* FeCoNiPt (space group No. 47): r²SCAN normalized volume derivative of the magnetic moment, (V/M)(dM/dV) 0.51, inverse volume compressibility 210 GPa